hexagonal RuCu (P-6m2, hexagonal); DFT (r2SCAN); 300 K lattice-scattering resistivity along c 20.81 μΩ-cm; λ 0.730